When Li3Tl [Fm-3m] is calculated with PET-OMAD-S (machine-learned potential), the cell volume V is 285.9 Å³, the number of formula units Z is 4 and the volume per atom is 17.87 Å³. We ran SevenNet-l3i5 (machine-learned potential) on KYGa2Sb2 [Pmm2] (remark: doubtful: it relaxed to a cell whose proportions differ from the given one's by over 8%) and found that its unit-cell volume is 180.0 Å³ and its number of formula units Z is 1. When brucite MgH2O2 is calculated with PBEsol+D3(BJ), the unit cell volume is 38.01 Å³, the number of formula units Z is 1 and the volume per atom is 7.601 Å³. When Cu2TlAlS3Se [P1] is calculated with vdW-DF-cx, the unit cell volume (Z = 1) is 171.0 Å³. We ran DFT-PBE on CsGaCl4 [I41/amd] and found that its cell volume V (24 atoms) is 1008 Å³ and its volume per atom is 41.99 Å³. We ran DFT (r2SCAN) on SbAsV2O8 [P1] and found that its unit-cell volume is 144.1 Å³ and its number of formula units Z is 1. We ran r2SCAN+U on Ba3MoO6 [P21/c] and found that its unit cell volume is 337.8 Å³ and its number of formula units Z is 2. When ordered Al0.5Ga0.5 [R-3m] is calculated with OFR2, the cell volume (hexagonal axes) is 98.38 Å³, the number of atoms in the cell is 6 and the volume per atom is 16.40 Å³. We ran MS2 on D022 VAl3 [I4/mmm] and found that its unit cell volume is 115.8 Å³, its number of formula units Z is 2 and its volume per atom is 14.48 Å³. When Zn2SSe [P-4m2] is calculated with DFT-PBEsol, the volume of the unit cell is 82.78 Å³ and the number of formula units Z is 1. When Mg4Pt2InAl [P-6m2] is calculated with PET-OMAD-S (machine-learned potential), the unit cell volume (8 atoms) is 148.0 Å³. We ran OFR2 on Hg2B [P-3m1] and found that its unit cell volume (Z = 2) is 111.0 Å³ and its volume per atom is 18.50 Å³. We ran hybrid DFT (HSE06) on cubic perovskite CaZrO3 and found that its cell volume V is 69.04 Å³ and its number of formula units Z is 1. When PbBi4Te7 [P-3m1] is calculated with rev-vdW-DF2, the conventional cell volume is 415.8 Å³ and the number of atoms in the cell is 12. We ran r2SCAN+rVV10 on Ca5Bi2Sb2 [Cmce] and found that its volume of the unit cell is 1116 Å³ and its number of formula units Z is 4. We ran rVV10 on Cr3CoTe8 [C2/m] and found that its cell volume is 624.7 Å³ and its number of formula units Z is 2. When InPbS2 [P4/mmm] is calculated with DFT (r2SCAN), the unit cell volume (Z = 1) is 98.91 Å³ and the volume per atom is 24.73 Å³. We ran DFT (LDA) on cotunnite-type BaI2 and found that its cell volume V (12 atoms) is 463.9 Å³. When Co2Ni [P-3m1] is calculated with DFT (LDA), the unit cell volume (3 atoms) is 30.11 Å³. We ran DFT (r2SCAN) on Y3CuO6 [P-1] and found that its cell volume V (Z = 1) is 128.6 Å³. When α-HfNBr is calculated with rev-vdW-DF2, the volume of the unit cell (Z = 2) is 128.0 Å³. We ran r2SCAN+D4 on 1T-VSe2 [P-3m1] and found that its volume of the unit cell is 62.25 Å³, its number of atoms in the cell is 3 and its volume per atom is 20.75 Å³. When PbSi5N8 [I-4] is calculated with GFN1-xTB (tight binding), the cell volume V is 317.8 Å³ and the number of formula units Z is 2. When KTP-type KCr(PO4)F is calculated with r2SCAN+U, the unit-cell volume (64 atoms) is 851.8 Å³.